According to DFT (r2SCAN), ZrFeIn5 in P4/mmm has a magnetic moment of 0.00 μB per formula unit.
According to r2SCAN+rVV10, CrTaO4 in Pmn2_1 (remark: another spin order may be lower) has a magnetic moment of 3.0 μB per formula unit.
At the r2SCAN+rVV10 level, KTl3Te2SeS in P2_1 shows a magnetic moment of 0.00 μB per formula unit.
According to PBE+U, CaNi2As2O8 in R-3 has a magnetic moment of 0.00 μB per formula unit.
According to DFT (r2SCAN), Tm3Pt3Ga8 in Immm (remark: 4f moments left out) has a magnetic moment of 0.00 μB per formula unit.
According to r2SCAN+rVV10, Cr2I3Br3 in P1 has a magnetic moment of 6.0 μB per formula unit.
At the DFT (r2SCAN) level, NbMn3Pd12 in P4/mmm shows a magnetic moment of 14.20 μB per formula unit.
According to DFT (r2SCAN), Ho2Pt in Pnma (remark: 4f moments left out) has a magnetic moment of 0.00 μB per formula unit.
According to DFT (PBEsol), FeIn2O4 in Fd-3m (remark: another spin order may be lower) has a magnetic moment of 4.11 μB per formula unit.
According to PBEsol+SOC, Sc3Ag3VSe8 in R-3m (remark: another spin order may be lower) has a magnetic moment of 1.15 μB per formula unit.
At the hybrid DFT (HSE06) level, Tl4Al2O5 in C2 shows a magnetic moment of 0.00 μB per formula unit.
According to DFT (PBE), quaternary Heusler MnCoNiSn in F-43m has a magnetic moment of 5.14 μB per formula unit.
According to r2SCANh, HfTaO3N in P2_1 has a magnetic moment of 0.00 μB per formula unit.
At the r2SCAN+rVV10 level, Sc2Si2O7 in P2_1/m shows a magnetic moment of 0.00 μB per formula unit.
According to DFT (r2SCAN), HoNiPb5 in P3 (remark: 4f moments left out) has a magnetic moment of 0.00 μB per formula unit.
At the DFT (PBEsol) level, IrRh2Co4 in C2/m (remark: another spin order may be lower) shows a magnetic moment of 7.15 μB per formula unit.
According to TPSS, FeRhNi2 in P4/mmm has a magnetic moment of 5.03 μB per formula unit.
According to DFT (PBEsol), CrMoO6 in P4/mmm (remark: doubtful) has a magnetic moment of 0.00 μB per formula unit.
According to hybrid DFT (HSE06), MnGa in Pm-3m (remark: another spin order may be lower) has a magnetic moment of 4.1 μB per formula unit.
According to PBE+U, Ni2Sn3O8 in C2 has a magnetic moment of 0.00 μB per formula unit.
At the DFT (r2SCAN) level, MgBeO2 in I-42d shows a magnetic moment of 0.00 μB per formula unit.
According to r2SCAN+rVV10, elpasolite Cs2LiLaCl6 has a magnetic moment of 0.00 μB per formula unit.
According to DFT (r2SCAN), NaRhH4 in Cmcm has a magnetic moment of 0.00 μB per formula unit.
At the DFT (r2SCAN) level, Ba3In2S5Cl2 in Amm2 shows a magnetic moment of 0.00 μB per formula unit.
At the DFT (r2SCAN) level, TaAs in I4_1md shows a magnetic moment of 0.00 μB per formula unit.
At the DFT (r2SCAN) level, Cd3Zn2Al2Te8 in F222 shows a magnetic moment of 0.00 μB per formula unit.
According to r2SCANh, HfSnO4 in P2/c has a magnetic moment of 0.00 μB per formula unit.
According to DFT (PBEsol), Li2MgSiO4 in I-42m has a magnetic moment of 0.00 μB per formula unit.
According to r2SCAN+U, RbCu3O2 in P-3m1 has a magnetic moment of 0.00 μB per formula unit.
According to DFT (r2SCAN), Li5CoO4 in C2 has a magnetic moment of 0.00 μB per formula unit.
At the r2SCAN+rVV10 level, Mn2GeTe4 in P-4m2 shows a magnetic moment of 0.00 μB per formula unit.
At the DFT (r2SCAN) level, YSb3S6 in P2_1/m shows a magnetic moment of 0.00 μB per formula unit.